DFT results

formula	space group	functional	result
Ba4SnP	No. 123	r2SCAN meta-GGA	energy above the ground-state hull 32 meV/atom; cohesive energy of the solid 3.34 eV atom⁻¹; electronic DOS g(E_F) 0.27 per eV per atom; bare Sommerfeld coefficient 3.84 mJ/(mol K²); calculated density 4.48 g/cc; DFT+SOC formation energy -0.873 eV atom⁻¹
Hf6Co5Pt	No. 65	r2SCAN meta-GGA	energy above the ground-state hull 40 meV/atom; cohesive energy of the solid 6.13 eV atom⁻¹; electronic DOS g(E_F) 0.49 per eV per atom; bare Sommerfeld coefficient 13.9 mJ/(mol K²); calculated density 13.18 g/cc; DFT+SOC formation energy -0.517 eV atom⁻¹
Mg5Sn2	No. 63	r2SCAN meta-GGA	energy above the ground-state hull 85 meV/atom; cohesive energy of the solid 2.29 eV atom⁻¹; electronic DOS g(E_F) 0.35 per eV per atom; bare Sommerfeld coefficient 5.88 mJ/(mol K²); calculated density 3.58 g/cc; DFT+SOC formation energy -0.139 eV atom⁻¹
Sr2Mg12Zn7	No. 174	r2SCAN meta-GGA	energy above the ground-state hull 23 meV/atom; cohesive energy of the solid 1.75 eV atom⁻¹; electronic DOS g(E_F) 0.41 per eV per atom; bare Sommerfeld coefficient 20.4 mJ/(mol K²); calculated density 3.33 g/cc
Y6IrCu2	No. 71	r2SCAN meta-GGA	energy above the ground-state hull 53 meV/atom; cohesive energy of the solid 4.72 eV atom⁻¹; electronic DOS g(E_F) 0.83 per eV per atom; bare Sommerfeld coefficient 17.64 mJ/(mol K²); calculated density 6.43 g/cc; DFT+SOC formation energy -0.318 eV atom⁻¹
Mg5Au6Ge	No. 65	r2SCAN meta-GGA	energy above the ground-state hull 58 meV/atom; cohesive energy of the solid 3.22 eV atom⁻¹; electronic DOS g(E_F) 0.29 per eV per atom; bare Sommerfeld coefficient 8.2 mJ/(mol K²); calculated density 10.85 g/cc; DFT+SOC formation energy -0.473 eV atom⁻¹
MnCoSb	No. 129	r2SCAN meta-GGA	energy above the ground-state hull 17 meV/atom; cohesive energy of the solid 3.67 eV atom⁻¹; electronic DOS g(E_F) 0.35 per eV per atom; bare Sommerfeld coefficient 2.49 mJ/(mol K²); calculated density 7.79 g/cc; DFT+SOC formation energy -0.170 eV atom⁻¹
Y3NiRh2	P-3m1	r2SCAN meta-GGA	energy above the ground-state hull 25 meV/atom; cohesive energy of the solid 5.33 eV atom⁻¹; electronic DOS g(E_F) 0.51 per eV per atom; bare Sommerfeld coefficient 7.20 mJ/(mol K²); calculated density 7.45 g/cc
Ta2SiH	I4/mcm	r2SCAN meta-GGA	energy above the ground-state hull 0.0 meV/atom; cohesive energy of the solid 6.23 eV atom⁻¹; electronic DOS g(E_F) 0.40 per eV per atom; bare Sommerfeld coefficient 3.80 mJ/(mol K²); calculated density 13.07 g/cc; DFT+SOC formation energy -0.508 eV atom⁻¹
TiTa2Mo	No. 71	r2SCAN meta-GGA	energy above the ground-state hull 52 meV/atom; cohesive energy of the solid 6.62 eV atom⁻¹; electronic DOS g(E_F) 1.01 per eV per atom; bare Sommerfeld coefficient 9.52 mJ/(mol K²); calculated density 12.26 g/cc; DFT+SOC formation energy -0.070 eV atom⁻¹
LiMgGe	No. 59	r2SCAN meta-GGA	energy above the ground-state hull 29 meV/atom; cohesive energy of the solid 2.72 eV atom⁻¹; electronic DOS g(E_F) 0.14 per eV per atom; bare Sommerfeld coefficient 0.99 mJ/(mol K²); calculated density 3.31 g/cc
Sr2MgIn4Ga3	P-4m2	r2SCAN meta-GGA	energy above the ground-state hull 37 meV/atom; cohesive energy of the solid 2.76 eV atom⁻¹; electronic DOS g(E_F) 0.23 per eV per atom; bare Sommerfeld coefficient 5.3 mJ/(mol K²); calculated density 5.67 g/cc
MgAl3Ge3	No. 148	r2SCAN meta-GGA	energy above the ground-state hull 58 meV/atom; cohesive energy of the solid 3.48 eV atom⁻¹; electronic DOS g(E_F) 0.26 per eV per atom; bare Sommerfeld coefficient 4.27 mJ/(mol K²); calculated density 3.68 g/cc
BaMg9Al3	No. 12	r2SCAN meta-GGA	energy above the ground-state hull 15 meV/atom; cohesive energy of the solid 2.25 eV atom⁻¹; electronic DOS g(E_F) 0.33 per eV per atom; bare Sommerfeld coefficient 10.1 mJ/(mol K²); calculated density 2.42 g/cc
LaPt2P2	No. 129	r2SCAN meta-GGA	energy above the ground-state hull 95 meV/atom; cohesive energy of the solid 5.55 eV atom⁻¹; electronic DOS g(E_F) 0.27 per eV per atom; bare Sommerfeld coefficient 3.15 mJ/(mol K²); calculated density 10.88 g/cc; DFT+SOC formation energy -1.121 eV atom⁻¹
SrCaIr2	No. 38	r2SCAN meta-GGA	energy above the ground-state hull 72 meV/atom; cohesive energy of the solid 4.88 eV atom⁻¹; electronic DOS g(E_F) 0.44 per eV per atom; bare Sommerfeld coefficient 4.20 mJ/(mol K²); calculated density 8.07 g/cc; DFT+SOC formation energy -0.336 eV atom⁻¹
Ba4Pd2Ag	No. 8	r2SCAN meta-GGA	energy above the ground-state hull 23 meV/atom; cohesive energy of the solid 3.16 eV atom⁻¹; electronic DOS g(E_F) 0.49 per eV per atom; bare Sommerfeld coefficient 8.12 mJ/(mol K²); calculated density 5.52 g/cc
NiCu2Au8	No. 12	r2SCAN meta-GGA	energy above the ground-state hull 44 meV/atom; cohesive energy of the solid 3.60 eV atom⁻¹; electronic DOS g(E_F) 0.37 per eV per atom; bare Sommerfeld coefficient 9.5 mJ/(mol K²); calculated density 16.74 g/cc; DFT+SOC formation energy 0.008 eV atom⁻¹
Ir2PdZn8	No. 65	r2SCAN meta-GGA	energy above the ground-state hull 95 meV/atom; cohesive energy of the solid 2.97 eV atom⁻¹; electronic DOS g(E_F) 0.38 per eV per atom; bare Sommerfeld coefficient 9.9 mJ/(mol K²); calculated density 10.32 g/cc; DFT+SOC formation energy -0.223 eV atom⁻¹
Li4RhAgSn2	No. 115	r2SCAN meta-GGA	energy above the ground-state hull 9 meV/atom; cohesive energy of the solid 3.08 eV atom⁻¹; electronic DOS g(E_F) 0.35 per eV per atom; bare Sommerfeld coefficient 6.56 mJ/(mol K²); calculated density 6.04 g/cc; DFT+SOC formation energy -0.433 eV atom⁻¹
Hf5Zr5Ga6	No. 38	r2SCAN meta-GGA	energy above the ground-state hull 0.0 meV/atom; cohesive energy of the solid 5.39 eV atom⁻¹; electronic DOS g(E_F) 0.71 per eV per atom; bare Sommerfeld coefficient 26.6 mJ/(mol K²); calculated density 9.18 g/cc; DFT+SOC formation energy -0.557 eV atom⁻¹
Sr12Cu5In	No. 71	r2SCAN meta-GGA	energy above the ground-state hull 77 meV/atom; cohesive energy of the solid 2.45 eV atom⁻¹; electronic DOS g(E_F) 0.68 per eV per atom; bare Sommerfeld coefficient 29.0 mJ/(mol K²); calculated density 3.77 g/cc
ScMgGe	Pnma	r2SCAN meta-GGA	energy above the ground-state hull 33 meV/atom; cohesive energy of the solid 3.81 eV atom⁻¹; electronic DOS g(E_F) 0.53 per eV per atom; bare Sommerfeld coefficient 3.72 mJ/(mol K²); calculated density 4.02 g/cc
La6MgRu2	No. 12	r2SCAN meta-GGA	energy above the ground-state hull 29 meV/atom; cohesive energy of the solid 4.44 eV atom⁻¹; electronic DOS g(E_F) 0.61 per eV per atom; bare Sommerfeld coefficient 12.87 mJ/(mol K²); calculated density 6.60 g/cc